KBiP2S7 [P2_1/c] was studied in r²SCAN+rVV10 shifted to the HSE06 gap, where its photon energy hν at the 1 per micron onset of direct absorption equals 3.31 eV, its calculated absorption edge offset above Eg equals 0.07 eV, its photon energy hν at the 10 per micron onset of direct absorption equals 3.45 eV, its direct optical absorption coefficient α at λ = 589 nm equals 0.00 per μm and its theoretical maximum power conversion efficiency of a 0.5 μm thick solar cell from direct absorption equals 2.2 %.
Within r²SCAN shifted to the HSE06 gap, Cs2Pd(SO4)2 [P-1] is found to have a photon energy hν at the 1 per micron onset of direct absorption of 3.89 eV, a calculated absorption edge offset above Eg of 0.07 eV, a photon energy hν at the 10 per micron onset of direct absorption of 4.00 eV, a direct optical absorption coefficient α at λ = 589 nm of 0.00 per μm and a theoretical maximum power conversion efficiency of a 0.5 μm thick solar cell from direct absorption of 0.1 %.
NiS6F2 [C2/m] was studied in r²SCAN+rVV10 shifted to the HSE06 gap, where its photon energy hν at the 1 per micron onset of direct absorption equals 3.04 eV, its calculated absorption edge offset above Eg equals 0.44 eV, its photon energy hν at the 10 per micron onset of direct absorption equals 3.76 eV, its direct optical absorption coefficient α at λ = 589 nm equals 0.00 per μm and its theoretical maximum power conversion efficiency of a 0.5 μm thick solar cell from direct absorption equals 3.7 %.
Within r²SCAN+rVV10 shifted to the HSE06 gap, C16H12N2O4PbS [P-1] is found to have a photon energy hν at the 1 per micron onset of direct absorption of 3.11 eV, a calculated absorption edge offset above Eg of 0.03 eV, a photon energy hν at the 10 per micron onset of direct absorption of 4.02 eV, a direct optical absorption coefficient α at λ = 589 nm of 0.00 per μm and a theoretical maximum power conversion efficiency of a 0.5 μm thick solar cell from direct absorption of 2.7 %.